{"compound": "rhombohedral Tb₇RuI₁₂", "space_group": "No. 148", "method": "r²SCAN+rVV10", "Tb-5d N(EF) per eV per Tb atom": 0.62, "Ru-4d N(EF) per eV per Ru atom": 0.026, "I-5p N(EF) per eV per I atom": 0.046}
{"compound": "tetragonal FePdGa₂", "space_group": "No. 123", "method": "r²SCAN", "(ρλ)_max (worst transport axis) [×10⁻¹⁶ Ω m²]": 34.4}